Computed values

formula & symmetry & system & theory & remark & result \\
\hline
Ru2MoV5 & I4/mmm & - & r2SCAN & - & wavelength of the dip in reflectivity 440 nm; R_min at the reflectivity dip 59 % \\
GaZnPd6Ba2 & C2/m & - & r2SCAN & - & 5d-projected local density of states at the Fermi level per eV per barium atom 0.23; 4d-projected local density of states at the Fermi level per eV per palladium atom 0.13; 3d-projected local density of states at the Fermi level per eV per zinc atom 0.007; 4s-projected local density of states at the Fermi level per eV per gallium atom 0.049; 4p-projected local density of states at the Fermi level per eV per gallium atom 0.55 \\
xenotime ErPO4 & - & oxygen self-interstitial (O_i) & r2SCAN with HSE06 band edges & 4f levels left out & (+1/0) thermodynamic transition level above the valence band edge 1.07 eV; donor ionization energy (+1/0) 7.01 eV; acceptor ionization energy (0/-1) 3.73 eV; (0/-1) thermodynamic transition level below the conduction band edge 4.35 eV; (-1/-2) thermodynamic transition level above the valence band edge 4.41 eV; (-1/-2) thermodynamic transition level below the conduction band edge 3.68 eV \\
4H-SiC & - & tantalum-for-silicon substitution (TaSi), Wyckoff position 2a at (0, 0, 0), chemical potentials most favourable to the defect & r2SCAN with HSE06 band edges & further charges may be stable & formation energy at the VBM for charge state +1 1.52 eV; formation energy at the VBM for charge state 0 3.87 eV; formation energy at the VBM for charge state -1 7.44 eV \\